Simulation summary

[r2SCAN] SrMgGe (space group Pnma): volume of the unit cell = 309.2 Å³, number of formula units Z = 4, volume per atom = 25.77 Å³
[PBEsol] In2Ga4P3Sb3 (space group P3m1): cell volume = 312.3 Å³, number of atoms in the cell = 12
[HSEsol] boron nitride (BN) (space group P-6m2, #187): conventional cell volume (4 atoms) = 37.64 Å³
[PBEsol] N3 Pr4 (space group R-3m, #166): cell volume (hexagonal axes) = 427.4 Å³, number of formula units Z = 3
[PBEsol] CsYRuH6 (space group F-43m): unit cell volume (Z = 4) = 446.6 Å³, volume per atom = 12.40 Å³
[PBEsol] Ga6 Mn5 (space group Immm, #71): cell volume (Z = 2) = 293.0 Å³
[r2SCAN+rVV10] Cl7 Pr1 Zr1 (space group P-1, #2): cell volume = 518.9 Å³, number of atoms in the cell = 18
[SevenNet-l3i5 (machine-learned potential)] hexagonal pentatantalum trisilicide: cell volume V = 259.3 Å³, number of atoms in the cell = 16
[PBE] Cd3 Mg3 S3 Se1 Te2 (space group P31m, #157): cell volume V (Z = 1) = 341.7 Å³
[PBEsol] Ru1 Si1 Zr1 (space group Pnma, #62): unit cell volume (12 atoms) = 189.8 Å³
[MACE-MPA-0+D3(BJ) (machine-learned potential)] Ga1 H5 Sr1 (space group P2₁, #4): unit cell volume (14 atoms) = 172.0 Å³
[PET-OMAD-S (machine-learned potential)] As4 Ga3 In1 (space group Pmm2, #25): cell volume (8 atoms) = 192.2 Å³
[PET-OMat-S (machine-learned potential)] BiInP2 (space group Cm): unit cell volume = 646.5 Å³, number of formula units Z = 6
[r2SCAN] ZnCd2Hg3Te6 (space group P1): unit cell volume (12 atoms) = 410.4 Å³, volume per atom = 34.20 Å³
[r2SCAN] Fe1 Mn3 S6 (space group R-3, #148): unit-cell volume (hexagonal axes, 30 atoms) = 530.4 Å³
[PBE] NaPt4Sb2 (space group R-3m): conventional cell volume (hexagonal axes) = 428.9 Å³, number of atoms in the cell = 21